Q: What does r2SCAN+rVV10 give for Ti2NiB2 [Cmmm]?
A: The volume of the unit cell is 104.0 Å³, the number of atoms in the cell is 10 and the volume per atom is 10.40 Å³.

Task: estimate the r2SCAN+U result for orthorhombic Na4MnO4 [Fmm2, no. 42].
Answer: volume of the unit cell (36 atoms) 465.8 Å³

Task: estimate the r2SCAN result for triclinic Mg7ReO6(O2)5 [P1, no. 1].
Answer: volume of the unit cell 237.8 Å³ and number of atoms in the cell 24

Task: estimate the MACE-MPA-0 (machine-learned potential) result for hexagonal zirconium diphosphide [P6/mmm, no. 191].
Answer: volume of the unit cell 50.19 Å³, number of atoms in the cell 3 and volume per atom 16.73 Å³

Task: estimate the PBEsol result for Y3Te2S2 [C2/m].
Answer: volume of the unit cell 399.9 Å³, number of formula units Z 2 and volume per atom 28.57 Å³

Task: estimate the PBEsol result for rhombohedral GeSb3 [R-3m, no. 166].
Answer: volume of the unit cell (hexagonal axes) 655.3 Å³ and number of atoms in the cell 24

Task: estimate the r2SCAN+rVV10 result for triclinic AgVP2Se6 [P1, no. 1].
Answer: volume of the unit cell 235.0 Å³ and number of formula units Z 1

Q: What does PET-OMAD-S (machine-learned potential) give for rhombohedral ZnHfN2 [R-3m, no. 166]?
A: The volume of the unit cell (hexagonal axes) is 162.5 Å³ and the number of atoms in the cell is 12.